Computed values

Sr2Au3Al6 in P-62m
functional: r²SCAN
heat of formation: -0.56 eV/atom